Computed values

1. cobalt aluminide (P213): PET-OMat-S (machine-learned potential) volume 12.1 Å³/atom
2. FeGaS3 (Cmc21): r²SCAN+rVV10 volume 20.9 Å³/atom